Calculated properties

According to r²SCAN+rVV10, tetragonal ordered Cs$_{0.5}$Li$_{0.5}$Cl (space group I-4m2) has a volume of the unit cell of 216.2 Å³ and a number of atoms in the cell of 8.

According to GGA-PBEsol, Zn$_{2}$SiO$_{4}$-V (space group Imma) has a unit cell volume (Z = 8) of 553.9 Å³.

According to MACE-MPA-0+D3(BJ) (machine-learned potential), trigonal Sn$_{4}$GeS$_{4}$Se$_{6}$ (space group P3m1) has a unit cell volume of 355.0 Å³ and a number of formula units Z of 1.

At the HSE level, monoclinic ordered Hf$_{0.75}$Zr$_{0.25}$O$_{2}$ (space group Pm) shows a cell volume V (12 atoms) of 117.5 Å³ and a volume per atom of 9.793 Å³.

According to r²SCAN, pyrite-type PdN$_{2}$ has a conventional cell volume of 129.2 Å³, a number of atoms in the cell of 12 and a volume per atom of 10.76 Å³.

According to PBEsol+D3(BJ), Sn4TeSeS6 (space group R3m) has a conventional cell volume (hexagonal axes, 36 atoms) of 844.4 Å³ and a volume per atom of 23.46 Å³.

At the r²SCAN level, orthorhombic Nb$_{10}$Sn$_{3}$Ge$_{3}$ (space group Fmm2) shows a unit cell volume of 1148 Å³ and a number of formula units Z of 4.

At the r²SCAN+U level, monoclinic Ce$_{4}$RhBr$_{5}$ (space group C2/m) shows a conventional cell volume (Z = 2) of 643.8 Å³.

At the r²SCAN+rVV10 level, trigonal MgSi$_{2}$B$_{2}$ (space group P-3m1) shows a conventional cell volume of 59.90 Å³, a number of formula units Z of 1 and a volume per atom of 11.98 Å³.

According to MS2, tetragonal Hf$_{2}$CN (space group P4/mmm) has a unit cell volume (4 atoms) of 47.23 Å³ and a volume per atom of 11.81 Å³.

According to PBE+U, GdNi7Au2Ag2 (space group R-3m) has a unit cell volume (hexagonal axes) of 531.4 Å³ and a number of formula units Z of 3.

At the optPBE-vdW level, hexagonal LaCu (space group P6$_{3}$/mmc) shows a unit cell volume (8 atoms) of 211.8 Å³ and a volume per atom of 26.48 Å³.

According to HSE, Na3LiBe4Sb4 (space group I4mm) has a unit cell volume of 500.5 Å³, a number of atoms in the cell of 24 and a volume per atom of 20.85 Å³.

At the PET-OMAD-S+D3(BJ) (machine-learned potential) level, hexagonal Ga$_{2}$TeSe (space group P6$_{3}$mc) shows a volume of the conventional unit cell of 203.4 Å³ and a number of formula units Z of 2.

At the r²SCAN+rVV10 level, trigonal NaLi$_{2}$AcBi$_{2}$ (space group P-3m1) shows a cell volume of 162.0 Å³, a number of atoms in the cell of 6 and a volume per atom of 27.00 Å³.

According to HSE, Cs2RbAsF6 (space group Fm-3m) has a volume of the conventional unit cell of 859.8 Å³ and a number of atoms in the cell of 40.

According to PET-MAD-S 1.6+D3(BJ) (machine-learned potential), trigonal InAlN$_{2}$ (space group P3m1) has a unit cell volume of 51.03 Å³ and a number of formula units Z of 1.

At the GGA-PBEsol level, rhombohedral Zr$_{4}$NbN$_{5}$ (space group R-3m) shows a unit cell volume (hexagonal axes) of 345.1 Å³, a number of formula units Z of 3 and a volume per atom of 11.50 Å³.

According to MACE-MPA-0+D3(BJ) (machine-learned potential), ZnAg$_{2}$GeS$_{3}$Te (space group Cm, No. 8) has a cell volume V of 367.2 Å³ and a number of formula units Z of 2.

According to GGA-PBEsol, BaSb2Te (space group P4/mmm) has a volume of the conventional unit cell of 119.7 Å³ and a number of formula units Z of 1.

At the GGA-PBE level, cubic NaCaP (space group F-43m) shows a conventional cell volume (Z = 4) of 312.0 Å³ and a volume per atom of 26.00 Å³.

At the r²SCAN+rVV10 level, defect chalcopyrite HgAl$_{2}$S$_{4}$ shows a unit cell volume (14 atoms) of 312.3 Å³.

According to r²SCAN, monoclinic CoRuS$_{4}$ (space group P2$_{1}$/c) has a cell volume V (12 atoms) of 174.8 Å³ and a volume per atom of 14.57 Å³.

According to MACE-MPA-0 (machine-learned potential), trigonal CoCuNi (space group P3m1) has a unit cell volume of 33.77 Å³ and a number of atoms in the cell of 3.